tetragonal Ni<sub>3</sub>Cu (I4/mmm) by DFT (PBE) => cell volume V (Z = 2) 88.99 Å³, volume per atom 11.12 Å³
CuZn4O5 (Immm) by MACE-MPA-0 (machine-learned potential) => volume of the conventional unit cell (Z = 2) 201.9 Å³, volume per atom 10.09 Å³
cubic Cu<sub>3</sub>NF<sub>3</sub> (Pm-3m) by DFT (PBE) => volume of the unit cell (7 atoms) 75.25 Å³, volume per atom 10.75 Å³
tetragonal Mg<sub>3</sub>Sc<sub>2</sub>Os (P4/mmm) by DFT (PBEsol) => volume of the conventional unit cell 124.0 Å³, number of atoms in the cell 6
tetragonal LaRh<sub>2</sub>PdB (P4/mmm) by HSE06 hybrid DFT => volume of the conventional unit cell (5 atoms) 77.97 Å³, volume per atom 15.59 Å³
monoclinic ZrSnSi<sub>2</sub>SO<sub>7</sub> (Cm) by DFT-LDA => volume of the unit cell (24 atoms) 295.7 Å³
monoclinic K<sub>3</sub>La<sub>3</sub>S<sub>3</sub>Te<sub>2</sub>Se (Cm) by r2SCAN meta-GGA => volume of the unit cell (Z = 2) 789.3 Å³
marcasite-type ruthenium diarsenide (Pnnm) by DFT (PBE) => unit cell volume (6 atoms) 103.1 Å³
hcp Cd (P63/mmc) by PET-MAD-S 1.6 (machine-learned potential) (remark: doubtful: it relaxed to a cell whose proportions differ from the given one's by over 8%) => unit cell volume (2 atoms) 44.54 Å³, volume per atom 22.27 Å³
tetragonal Li<sub>4</sub>NI (P4/nmm) by r2SCAN+D3(BJ) => volume of the unit cell 246.4 Å³, number of atoms in the cell 12
monoclinic RbV<sub>4</sub>O<sub>10</sub> (C2/m) by PBE+U => cell volume 435.9 Å³, number of atoms in the cell 30, volume per atom 14.53 Å³
cubic PtNiSi (F-43m) by r2SCAN meta-GGA => volume of the conventional unit cell (Z = 4) 173.4 Å³
monoclinic Gd<sub>5</sub>Ru<sub>2</sub>O<sub>12</sub> (C2/m) by r2SCAN meta-GGA => cell volume (Z = 2) 516.8 Å³
tetragonal platinous sulfide by DFT-LDA => conventional cell volume 71.49 Å³, number of atoms in the cell 4
Mo6BGe2 (P-31m) by MS-PBEl => unit-cell volume 145.6 Å³, number of atoms in the cell 9, volume per atom 16.17 Å³
anti-CdCl2-type Cs2O (R-3m) by PET-OMAD-S (machine-learned potential) => unit cell volume (hexagonal axes) 300.3 Å³, number of formula units Z 3